When Al on Ti's site in Bi2Ti4O11 (C2/c) is calculated with derived from HSE06, and from the study of a defect (r2SCAN, against HSE06's band edges), the depth of the dopant acceptor level from the nearest band edge is 0.84 eV.